First-principles data

Bi$_4$Te$_2$S (R$\bar{3}$m) by r²SCAN+D4 -> volume of the conventional unit cell (hexagonal axes, 21 atoms) 694.0 Å³
molybdenum oxide (Mo$_3$O$_8$) (Cmmm) by r²SCAN+U -> unit cell volume 590.9 Å³, number of atoms in the cell 44, volume per atom 13.43 Å³